Simulation summary

At the RPBE level, the (001) surface of Co9GeSi2 [Pmmn] (slab: large) shows an adsorption energy of O by RPBE of 0.28 eV.